PET-OMAD-S (machine-learned potential) gives LaTaO4 (Pbca, orthorhombic) (ε_biax = +2.4% in the (001) plane) (remark: doubtful) a strain energy of 12.26 meV per atom and a mean in-plane stress (negative in compression) of 5.812 GPa.